First-principles data

Calculations on TiO(SO4)·H2O in P212121, No. 19 with r2SCAN yield an isochoric heat capacity (50 K) of 25 J/(mol K), an isochoric heat capacity (100 K) of 62 J/(mol K), an isochoric heat capacity (200 K) of 114 J/(mol K), an isochoric heat capacity (298 K) of 148 J/(mol K), an isochoric heat capacity (600 K) of 198 J/(mol K) and an isochoric heat capacity (1000 K) of 221 J/(mol K).

With r2SCAN+U, we obtain for Ce2O3 in P-3m1, No. 164 an isochoric heat capacity (50 K) of 24.5 J/(mol K), an isochoric heat capacity (100 K) of 56.5 J/(mol K), an isochoric heat capacity (200 K) of 93.0 J/(mol K), an isochoric heat capacity (298 K) of 107.5 J/(mol K), an isochoric heat capacity (600 K) of 120.0 J/(mol K) and an isochoric heat capacity (1000 K) of 123.0 J/(mol K). Experimentally, Ce2O3 (P-3m1) has a heat capacity of 114.6 J/(mol K) (298 K).

Calculations on Sn2MgO3 in Pnma, No. 62 with r2SCAN yield an isochoric heat capacity (50 K) of 26.4 J/(mol K), an isochoric heat capacity (100 K) of 57.6 J/(mol K), an isochoric heat capacity (200 K) of 102.0 J/(mol K), an isochoric heat capacity (298 K) of 123.0 J/(mol K), an isochoric heat capacity (600 K) of 142.2 J/(mol K) and an isochoric heat capacity (1000 K) of 147.0 J/(mol K).

Calculations on TaCrSr4O8 in Cmmm, No. 65 with r2SCAN+U yield an isochoric heat capacity (50 K) of 56 J/(mol K), an isochoric heat capacity (100 K) of 141 J/(mol K), an isochoric heat capacity (200 K) of 239 J/(mol K), an isochoric heat capacity (298 K) of 284 J/(mol K), an isochoric heat capacity (600 K) of 329 J/(mol K) and an isochoric heat capacity (1000 K) of 342 J/(mol K).